DFT (PBE) run on Al2InGaO6 (P-3m1) finished: unit cell volume = 105.1 Å³, number of formula units Z = 1
BEEF-vdW run on hexagonal PdCuIn2 (P-6m2, hexagonal) finished: unit cell volume (Z = 1) = 77.29 Å³